Simulation summary

[HSE06 + spin-orbit coupling] ZnIn2Te4 (I-4): a-axis electrical conductivity per relaxation time σ/τ of the undoped material at 900 K = 0.00060 ×10¹⁸ per Ω m s, conductivity-to-relaxation-time ratio (undoped, c direction, 900 K) = 0.00042 ×10¹⁸ per Ω m s
[r²SCAN + spin-orbit coupling] In5As3S3 (Pmm2, #25) (remark: The undoped crystal's own electrons and holes change the coefficient by 10 μV/K or more up to 10¹⁸ per cm³ at 900 K, and the second set's often at heavier doping and lower temperature too. Those values hang on the gap, and on giving electrons and holes the same relaxation time. r2SCAN usually makes a gap too narrow. HSE06 gives these bands a gap of 0.98 eV): a-axis electrical conductivity per relaxation time σ/τ of the undoped material at 600 K = 0.0093 ×10¹⁸ per Ω m s, a-axis electrical conductivity per relaxation time σ/τ of the undoped material at 900 K = 0.13 ×10¹⁸ per Ω m s, undoped conductivity σ along lattice vector b divided by scattering time τ at 600 K = 0.0035 ×10¹⁸ per Ω m s, undoped conductivity σ along lattice vector b divided by scattering time τ at 900 K = 0.052 ×10¹⁸ per Ω m s, conductivity-to-relaxation-time ratio (undoped, c direction, 600 K) = 0.0045 ×10¹⁸ per Ω m s, conductivity-to-relaxation-time ratio (undoped, c direction, 900 K) = 0.067 ×10¹⁸ per Ω m s
[HSE06 + spin-orbit coupling] tungsten disulfide (P-6m2, #187): intrinsic σ/τ at 900 K = 0.00044 ×10¹⁸ per Ω m s
[r²SCAN + spin-orbit coupling] β-tin monosulfide (remark: The undoped crystal's own electrons and holes change the coefficient by 10 μV/K or more up to 10¹⁸ per cm³ at 600 K and up to 10¹⁹ at 900 K, and the second set's often at heavier doping and lower temperature too. Those values hang on the gap, and on giving electrons and holes the same relaxation time. r2SCAN usually makes a gap too narrow. HSE06 gives these bands a gap of 0.55 eV): intrinsic σ/τ at room temperature = 0.0040 ×10¹⁸ per Ω m s, intrinsic σ/τ at 600 K = 0.22 ×10¹⁸ per Ω m s, intrinsic σ/τ at 900 K = 1.1 ×10¹⁸ per Ω m s
[r²SCAN + spin-orbit coupling] InSb2S4F (C2/m, #12): intrinsic σ/τ at 900 K = 0.0011 ×10¹⁸ per Ω m s
[r²SCAN + spin-orbit coupling] silver selenide (P212121, #19) (remark: The undoped crystal's own electrons and holes change the coefficient by 10 μV/K or more up to 10²⁰ per cm³ at 300 K, up to 10²⁰ at 600 K and up to 10²¹ at 900 K, and the second set's often at heavier doping and lower temperature too. Those values, of which some even have their sign reversed, hang on the overlap, and on giving electrons and holes the same relaxation time. r2SCAN can close a real gap. HSE06 gives these bands no gap): a-axis electrical conductivity per relaxation time σ/τ of the undoped material at room temperature = 2.5 ×10¹⁸ per Ω m s, a-axis electrical conductivity per relaxation time σ/τ of the undoped material at 600 K = 4.2 ×10¹⁸ per Ω m s, a-axis electrical conductivity per relaxation time σ/τ of the undoped material at 900 K = 6.6 ×10¹⁸ per Ω m s, undoped conductivity σ along lattice vector b divided by scattering time τ at room temperature = 3.0 ×10¹⁸ per Ω m s, undoped conductivity σ along lattice vector b divided by scattering time τ at 600 K = 6.1 ×10¹⁸ per Ω m s, undoped conductivity σ along lattice vector b divided by scattering time τ at 900 K = 9.6 ×10¹⁸ per Ω m s
[r²SCAN + spin-orbit coupling] Lu3BiO3 (C2/m) (remark: The undoped crystal's own electrons and holes change the coefficient by 10 μV/K or more up to 10¹⁸ per cm³ at 300 K, up to 10¹⁹ at 600 K and up to 10²⁰ at 900 K, and the second set's often at heavier doping and lower temperature too. Those values hang on the gap, and on giving electrons and holes the same relaxation time. r2SCAN usually makes a gap too narrow. HSE06 gives these bands a gap of 0.48 eV): intrinsic σ/τ at room temperature = 0.077 ×10¹⁸ per Ω m s, intrinsic σ/τ at 600 K = 2.2 ×10¹⁸ per Ω m s, intrinsic σ/τ at 900 K = 7.6 ×10¹⁸ per Ω m s
[r²SCAN + spin-orbit coupling] wurtzite GeSi (P63mc) (remark: The undoped crystal's own electrons and holes change the coefficient by 10 μV/K or more up to 10¹⁸ per cm³ at 600 K and up to 10¹⁹ at 900 K, and the second set's often at heavier doping and lower temperature too. Those values, of which some even have their sign reversed, hang on the gap, and on giving electrons and holes the same relaxation time. r2SCAN usually makes a gap too narrow. HSE06 gives these bands a gap of 0.91 eV): a-axis electrical conductivity per relaxation time σ/τ of the undoped material at room temperature = 2.9e-05 ×10¹⁸ per Ω m s, a-axis electrical conductivity per relaxation time σ/τ of the undoped material at 600 K = 0.034 ×10¹⁸ per Ω m s, a-axis electrical conductivity per relaxation time σ/τ of the undoped material at 900 K = 0.47 ×10¹⁸ per Ω m s, conductivity-to-relaxation-time ratio (undoped, c direction, 300 K) = 1.5e-05 ×10¹⁸ per Ω m s, conductivity-to-relaxation-time ratio (undoped, c direction, 600 K) = 0.019 ×10¹⁸ per Ω m s, conductivity-to-relaxation-time ratio (undoped, c direction, 900 K) = 0.27 ×10¹⁸ per Ω m s